Within r2SCAN + SOC, holes in the valence band of Zn$_3$WN$_4$ [I-42m, no. 121] is found to have a S (600 K, doping 1e+18 cm⁻³) of 767 uV/K, a S (600 K, doping 1e+19 cm⁻³) of 568 uV/K, a S (600 K, doping 1e+20 cm⁻³) of 371 uV/K and a S (600 K, doping 1e+21 cm⁻³) of 183 uV/K.
Holes in the valence band of BaScF$_5$ [C2/c, no. 15] was studied in r2SCAN + SOC (remark: The holes are so heavy that they may hop rather than move in bands, which the calculation assumes), where its S (600 K, doping 1e+18 cm⁻³) equals 885 uV/K, its S (600 K, doping 1e+19 cm⁻³) equals 686 uV/K, its S (600 K, doping 1e+20 cm⁻³) equals 488 uV/K and its S (600 K, doping 1e+21 cm⁻³) equals 291 uV/K.
Within r2SCAN + SOC, electron carriers in Ba$_3$Sc$_2$O$_6$ [I4/mmm, no. 139] is found to have a S (600 K, doping 1e+18 cm⁻³) of -602 uV/K, a S (600 K, doping 1e+19 cm⁻³) of -404 uV/K, a S (600 K, doping 1e+20 cm⁻³) of -206 uV/K and a S (600 K, doping 1e+21 cm⁻³) of -42 uV/K.
Electrons in Th2N2S [P-3m1] was studied in HSE06 + SOC, where its S (600 K, doping 1e+18 cm⁻³) equals -540 uV/K, its S (600 K, doping 1e+19 cm⁻³) equals -345 uV/K, its S (600 K, doping 1e+20 cm⁻³) equals -175 uV/K and its S (600 K, doping 1e+21 cm⁻³) equals -76 uV/K.
Within HSE06 + SOC, holes in the valence band of molybdenum dioxydibromide [Cc, no. 9] is found to have a S (600 K, doping 1e+18 cm⁻³) of 701 uV/K, a S (600 K, doping 1e+19 cm⁻³) of 503 uV/K, a S (600 K, doping 1e+20 cm⁻³) of 310 uV/K and a S (600 K, doping 1e+21 cm⁻³) of 141 uV/K.
Electron carriers in Li$_6$Nb$_2$O$_7$ [P-1, no. 2] was studied in HSE06 + SOC, where its S (600 K, doping 1e+18 cm⁻³) equals -592 uV/K, its S (600 K, doping 1e+19 cm⁻³) equals -395 uV/K, its S (600 K, doping 1e+20 cm⁻³) equals -208 uV/K and its S (600 K, doping 1e+21 cm⁻³) equals -83 uV/K.
Within r2SCAN + SOC, electron carriers in SrInAs [Pnma, no. 62] (remark: The undoped crystal's own electrons and holes change the coefficient by 10 μV/K or more up to 10²⁰ per cm³ at 300 K, up to 10²¹ at 600 K and up to 10²¹ at 900 K, and the second set's often at heavier doping and lower temperature too. Those values hang on the overlap, and on giving electrons and holes the same relaxation time. r2SCAN can close a real gap. HSE06 gives these bands no gap) is found to have a S (600 K, doping 1e+18 cm⁻³) of -7 uV/K, a S (600 K, doping 1e+19 cm⁻³) of -8 uV/K, a S (600 K, doping 1e+20 cm⁻³) of -16 uV/K and a S (600 K, doping 1e+21 cm⁻³) of -42 uV/K.
Holes in the valence band of B2 iron monosilicide was studied in r2SCAN + SOC (remark: The undoped crystal's own electrons and holes change the coefficient by 10 μV/K or more up to 10²¹ per cm³ at 300 K, up to 10²¹ at 600 K and up to 10²¹ at 900 K, and the second set's often at heavier doping and lower temperature too. Those values hang on the overlap, and on giving electrons and holes the same relaxation time), where its S (600 K, doping 1e+18 cm⁻³) equals 21 uV/K, its S (600 K, doping 1e+19 cm⁻³) equals 22 uV/K, its S (600 K, doping 1e+20 cm⁻³) equals 24 uV/K and its S (600 K, doping 1e+21 cm⁻³) equals 32 uV/K.
Holes in the valence band of Ba$_3$Si$_2$P$_4$ [C2/c, no. 15] was studied in HSE06 + SOC, where its S (600 K, doping 1e+18 cm⁻³) equals 656 uV/K, its S (600 K, doping 1e+19 cm⁻³) equals 458 uV/K, its S (600 K, doping 1e+20 cm⁻³) equals 263 uV/K and its S (600 K, doping 1e+21 cm⁻³) equals 85 uV/K.
Electron carriers in stannite Cu$_2$ZnSiTe$_4$ [I-42m, no. 121] was studied in r2SCAN + SOC (remark: The undoped crystal's own electrons and holes change the coefficient by 10 μV/K or more up to 10¹⁸ per cm³ at 600 K and up to 10¹⁹ at 900 K, and the second set's often at heavier doping and lower temperature too. Those values hang on the gap, and on giving electrons and holes the same relaxation time. r2SCAN usually makes a gap too narrow. HSE06 gives these bands a gap of 0.84 eV), where its S (600 K, doping 1e+18 cm⁻³) equals -292 uV/K, its S (600 K, doping 1e+19 cm⁻³) equals -275 uV/K, its S (600 K, doping 1e+20 cm⁻³) equals -119 uV/K and its S (600 K, doping 1e+21 cm⁻³) equals -57 uV/K.
Electron carriers in LiTcO$_4$·3H$_2$O [P6$_3$mc, no. 186] was studied in r2SCAN + SOC (remark: The electrons are so heavy that they may hop rather than move in bands, which the calculation assumes), where its S (600 K, doping 1e+18 cm⁻³) equals -905 uV/K, its S (600 K, doping 1e+19 cm⁻³) equals -706 uV/K, its S (600 K, doping 1e+20 cm⁻³) equals -508 uV/K and its S (600 K, doping 1e+21 cm⁻³) equals -307 uV/K.
Electrons in Y2Mo4O15 [P21/c] was studied in HSE06 + SOC, where its S (600 K, doping 1e+18 cm⁻³) equals -697 uV/K, its S (600 K, doping 1e+19 cm⁻³) equals -499 uV/K, its S (600 K, doping 1e+20 cm⁻³) equals -301 uV/K and its S (600 K, doping 1e+21 cm⁻³) equals -108 uV/K.